Within LDA, rock-salt hafnium(III) nitride (space group Fm$\bar{3}$m, No. 225) is found to have a unit-cell volume (Z = 4) of 89.03 Å³ and a volume per atom of 11.13 Å³. Within r²SCAN, Sr$_{5}$Ta$_{3}$SbO$_{15}$ (space group P3m1, No. 156) is found to have a unit cell volume (Z = 1) of 321.9 Å³. Within r²SCAN, Mn3Fe2Ni (space group P3m1) is found to have a conventional cell volume (Z = 1) of 79.58 Å³ and a volume per atom of 13.26 Å³. vanadium monoboride (space group Fm$\bar{3}$m, No. 225) was studied in LDA, where its volume of the conventional unit cell (Z = 4) equals 74.53 Å³. Within rev-vdW-DF2, Sr$_{2}$NbO$_{4}$ (space group I4/mmm, No. 139) is found to have a volume of the unit cell (14 atoms) of 207.9 Å³. Cs2CeI6 (cesium cerium iodide) (space group Fm-3m, no. 225) was studied in r²SCAN+rVV10, where its unit cell volume equals 1650 Å³, its number of atoms in the cell equals 36 and its volume per atom equals 45.82 Å³. Within r²SCAN+rVV10, moly disilicide (space group Cmcm, No. 63) is found to have a unit cell volume (12 atoms) of 161.8 Å³. FeSi2 (space group Cmce) was studied in r²SCAN+rVV10, where its unit cell volume equals 583.6 Å³, its number of formula units Z equals 16 and its volume per atom equals 12.16 Å³. Hg$_{4}$Sn$_{2}$SiGeAs$_{8}$ (space group Amm2, No. 38) was studied in PET-MAD-S 1.6 (machine-learned potential), where its unit cell volume equals 852.2 Å³ and its number of atoms in the cell equals 32. Within r²SCAN, HfTiO4 (space group P21/m) is found to have a conventional cell volume (12 atoms) of 222.1 Å³. Within r²SCAN, BaHg$_{3}$Tl (space group I4mm, No. 107) is found to have a unit-cell volume (10 atoms) of 302.4 Å³ and a volume per atom of 30.24 Å³. BaCu(SeO$_{3}$)$_{2}$ (space group P2$_{1}$/c, No. 14) was studied in r²SCAN, where its cell volume V equals 626.0 Å³, its number of formula units Z equals 4 and its volume per atom equals 15.65 Å³. Sb2OSeS (space group P21/m, no. 11) was studied in HSE06+D3, where its cell volume (Z = 2) equals 209.7 Å³ and its volume per atom equals 20.97 Å³. Within r²SCAN, La$_{2}$Pd$_{2}$Pt$_{6}$P (space group Amm2, No. 38) is found to have a unit cell volume of 409.9 Å³, a number of formula units Z of 2 and a volume per atom of 18.63 Å³. Within r²SCAN, Nb$_{3}$Mn$_{20}$C$_{6}$ (space group Fm$\bar{3}$m, No. 225) is found to have a cell volume of 1302 Å³ and a number of atoms in the cell of 116. C$_{2}$H$_{4}$O$_{2}$SSe (space group Pc, No. 7) was studied in MACE-MPA-0+D3(BJ) (machine-learned potential), where its cell volume equals 263.3 Å³ and its number of formula units Z equals 2.